[r²SCAN] lithium metavanadate (P21/c): magnetic moment = 0.00 μB per formula unit
[GGA-PBEsol] Co2PdPt (P3m1) (remark: another spin order may be lower): magnetic moment = 4.12 μB per formula unit
[r²SCAN] cuprous chromite (C2/m): magnetic moment = 0.00 μB per formula unit
[r²SCAN] ThMn2Co3 (P6/mmm): magnetic moment = 10.40 μB per formula unit
[r²SCAN] Pt2TeSe3 (P3m1): magnetic moment = 0.00 μB per formula unit
[r2SCAN+rVV10] Ge4TeTh5 (Immm): magnetic moment = 0.00 μB per formula unit
[r²SCAN] Ni7Si (Fm-3m): magnetic moment = 3.62 μB per formula unit
[r2SCAN+rVV10] BaK2SiTe4 (I-42m): magnetic moment = 0.00 μB per formula unit
[r²SCAN] Co4NiRhRu2 (P4/mmm) (remark: another spin order may be lower): magnetic moment = 12.68 μB per formula unit
[r²SCAN] cubic CaO3V (Pm-3m) (remark: doubtful; another spin order may be lower): magnetic moment = 0.99 μB per formula unit
[r²SCAN] Ni2PdPt6 (P-31m): magnetic moment = 0.00 μB per formula unit
[r2SCAN+rVV10] TaON (Pca21): magnetic moment = 0.00 μB per formula unit
[r²SCAN] strontium gallium tantalate (I4/m): magnetic moment = 0.00 μB per formula unit
[r²SCAN] HfPd10V (C2/m) (remark: doubtful): magnetic moment = 0.04 μB per formula unit
[r²SCAN] bismuth iridate pyrochlore: magnetic moment = 0.00 μB per formula unit
[r²SCAN] LiMg2Pt3Sb3 (Imm2): magnetic moment = 0.00 μB per formula unit
[r2SCAN+rVV10] LiP3 (I212121): magnetic moment = 0.00 μB per formula unit
[r2SCAN+rVV10] F6Hg2Na (C2/m): magnetic moment = 0.00 μB per formula unit
[r2SCAN+U] Na2FeCl4 (I41/amd): magnetic moment = 0.00 μB per formula unit
[r2SCAN+rVV10] CaLiPtSb (F-43m): magnetic moment = 0.00 μB per formula unit
[r²SCAN] V6FeRu (Cmmm): magnetic moment = 0.28 μB per formula unit
[r²SCAN] Al4CaN6Si (P21): magnetic moment = 0.00 μB per formula unit
[GGA-PBE] Fe2Ni2Pt (Cm) (remark: another spin order may be lower): magnetic moment = 7.04 μB per formula unit
[r²SCAN] CoSiY (Pnma): magnetic moment = 0.00 μB per formula unit